DFT results

Calculations on Sr₂CaCu₉ (space group R3̄m) with r²SCAN yield a quadrupole coupling size (Ca) of 3.29 MHz and a highest NQR line (Ca) of 0.705 MHz.
Calculations on HgMn(SeCN)₄ (space group I4̄) with r²SCAN shifted to the HSE06 gap yield a refractive index at long wavelengths of 2.04, an electronic permittivity of 4.15, a refractive index at 589 nm of 2.14, a birefringence at long wavelengths of 0.152, a birefringence at 589 nm of 0.196 and a Abbe number of 12.
Calculations on As₁₀Ge₄₀S₇Te₄₃ glass with r²SCAN+rVV10 (remark: a learned potential made the glass; its conductivities tend to be high) yield a Cahill-Pohl minimum thermal conductivity at 300 K of 0.31 W/(m K), a Cahill-Pohl minimum thermal conductivity at high temperature of 0.31 W/(m K), a longitudinal speed of sound of 2.56 km/s and a transverse speed of sound of 1.43 km/s.
With r²SCAN, we obtain for N₃₅Zr₆₅ glass (remark: a learned potential made the glass; some cells are partly ordered) a density of 6.42 g/cm³.